Calculated properties

1. HoTl(110) (Pm-3m) grown on ZrO2(110) (Pca21): r2SCAN+rVV10 (remark: this method failed a lab check: work of separation) work per unit area to separate the interface into two free surfaces 2.66 J m⁻²
2. NaLuS2(10-14) (R-3m) grown on KBiS2(10-11) (R-3m): r2SCAN+rVV10 work per unit area to separate the interface into two free surfaces 0.391 J m⁻², minimum distance across the interface d_min 2.76 Å, interfacial dipole 0.439 eV